Calculated properties

crystal & functional & remark & result \\
\hline
1L-platinum ditelluride/1L-platinum disulfide & r²SCAN+rVV10 with HSE06 band edges & - & conduction-band offset (PtTe2 minus PtS2) 0.186 eV \\
1L-platinum dioxide/1L-molybdenum diselenide & r²SCAN+rVV10 with HSE06 band edges & - & conduction-band offset (PtO2 minus MoSe2) -0.805 eV \\
1L-zirconium nitride iodide/1L-HfSeS & r²SCAN+rVV10 with HSE06 band edges & - & conduction-band offset (ZrNI minus HfSeS) 0.517 eV \\
1L-molybdenum ditelluride/1L-antimony telluride & r²SCAN+rVV10 with HSE06 band edges & - & conduction-band offset (MoTe2 minus Sb2Te3) 0.726 eV \\
1L-hafnium diselenide/1L-PtSeTe & r²SCAN+rVV10 with HSE06 band edges & unreliable, as it has next to no gap & conduction-band offset (HfSe2 minus PtSeTe) -0.932 eV \\
1L-GeBi2Te4/1L-CdPSe3 & r²SCAN+rVV10 with HSE06 band edges & - & conduction-band offset (GeBi2Te4 minus CdPSe3) -0.829 eV \\
1L-indium monoselenide/1L-platinum diselenide & r²SCAN+rVV10 with HSE06 band edges & - & conduction-band offset (InSe minus PtSe2) 0.0510 eV \\
1L-yttrium oxybromide/1L-tin monosulfide & r²SCAN+rVV10 with HSE06 band edges & - & conduction-band offset (YOBr minus SnS) 0.754 eV \\
InOBr on BiITe & r²SCAN+rVV10 with HSE06 band edges & - & conduction-band offset (InOBr minus BiITe) 0.347 eV \\